According to DFT (r2SCAN), V_Rh^{×} in B2CaRh2 (space group Fddd, no. 70) (under rhodium-rich conditions) has an E_form of 3.69 eV. According to PET-OMAD-S (machine-learned potential), V_Pd^{×} (site 2 of 5) in AlHfPd14 (space group P4/mmm, no. 123) (32-atom supercell, referenced to the pure elements) has an E_form of 1.19 eV. According to DFT (r2SCAN), a neutral O vacancy in SrAg2V4O12 (space group P4/nbm) (site 16n at 0.05 0.18 0.27, O-rich) has an E_form of 4.34 eV. At the rev-vdW-DF2 level, Ga_Pt^{×} in GaNi2Pt (space group I-4m2, no. 119) (32-atom supercell, referenced to the pure elements) (remark: doubtful: it includes the strain energy of another functional's geometry) shows an E_form of -0.03 eV. At the rev-vdW-DF2 level, Mg_Ru^{×} in AsMgRu (space group Pnma, no. 62) (24-atom supercell, referenced to the pure elements) (remark: doubtful: it includes the strain energy of another functional's geometry) shows an E_form of 0.91 eV. According to SevenNet-l3i5 (machine-learned potential), V_Al^{×} (site 5 of 5) in Al5CoNi3Pt (space group P4mm, no. 99) (40-atom supercell, referenced to the pure elements) has an E_form of 2.06 eV. At the DFT (r2SCAN) level, C_i^{×} in Mg14SnY (space group Amm2, no. 38) (32-atom supercell, referenced to the pure elements) shows an E_form of 0.16 eV. According to DFT (r2SCAN), Al_In^{×} (site 1 of 2) in Al3In2N6Sc (space group Cm, no. 8) (36-atom supercell, referenced to the pure elements) has an E_form of -3.05 eV. At the DFT (PBEsol) level, V_Hf^{×} in AlHfO6Sr2 (space group Fm-3m, no. 225) (40-atom supercell, referenced to the pure elements) shows an E_form of 16.96 eV. According to r2SCAN-L, a neutral Al vacancy (site 3 of 3) in TiRh6Al5 (space group Cmmm) (36-atom cell, from the pure elements) (remark: doubtful: it includes the strain energy of another functional's geometry) has an E_form of 1.69 eV. At the DFT (r2SCAN) level, V_Si^{×} in BaHfO9Si3 (space group P-6c2, no. 188) (under silicon-rich conditions) shows an E_form of 13.39 eV. According to DFT (PBEsol), V_O^{×} (next to 1 Nb and 1 Ti) in Ba3NbO9Ti2 (space group P-3m1, no. 164) (30-atom supercell, referenced to the pure elements) has an E_form of 6.09 eV. At the PET-OMAD-S (machine-learned potential) level, V_Cs^{×} in BaCs2S4Sn2 (space group C2/m, no. 12) (27-atom supercell, referenced to the pure elements) shows an E_form of 2.00 eV. At the hybrid DFT (HSE06) level, Zn_Cd^{×} in CdGeO4Zn (space group Cmcm, no. 63) (28-atom supercell, referenced to the pure elements) shows an E_form of -0.19 eV. At the MACE-MPA-0 (machine-learned potential) level, V_Sb^{×} (site 2 of 4) in a sheet of ordered Sb2Se1.5Te1.5 (20-atom supercell, referenced to the pure elements) shows an E_form of 1.31 eV. According to DFT (PBEsol), a neutral Al vacancy in LaAl2Si2 (space group I4/mmm) (45-atom cell, from the pure elements) (remark: doubtful) has an E_form of 0.12 eV.